{"formula": "monoclinic Sc4CoGa", "sg": "C2/c", "xc": "r²SCAN", "Curie point temperature [K]": 70, "magnetic transition temperature (MFA) [K]": 89, "T_CW [K]": 89, "magnon bandwidth [meV]": 40}
{"formula": "monoclinic VWAs4", "sg": "Cm", "xc": "r²SCAN", "Curie point temperature [K]": 114, "magnetic transition temperature (MFA) [K]": 154, "T_CW [K]": 154, "magnon bandwidth [meV]": 170}
{"formula": "Sc2Co2Ge", "sg": "Immm", "xc": "r²SCAN", "Curie point temperature [K]": 404, "magnetic transition temperature (MFA) [K]": 771, "T_CW [K]": 771}
{"formula": "hexagonal Ti6MnSe2", "sg": "P-62m", "xc": "r²SCAN", "Curie point temperature [K]": 356, "magnetic transition temperature (MFA) [K]": 656, "T_CW [K]": 656, "magnon bandwidth [meV]": 237}